First-principles data

Cu5Ag4 in No. 139 by r²SCAN → r²SCAN work of adhesion Wad with MgO(001) 0.59 J m-2